DFT results

monoclinic NdO6RuSr2 (P21/c) by PET-OMat, by thermodynamic integration -> uMLIP-predicted melting point 1354 K, latent heat of fusion (universal MLIP) 101 kJ/mol, relative volume change upon melting from a universal machine-learning interatomic potential 13.4 %
hexagonal Ni3Si (P63/mmc) by PET-OMat, by thermodynamic integration -> uMLIP-predicted melting point 1229 K, latent heat of fusion (universal MLIP) 40.8 kJ/mol, relative volume change upon melting from a universal machine-learning interatomic potential 4.1 %; vs measured: Ni3Si (phase not stated): melting point 1170 °C (high-temperature phase)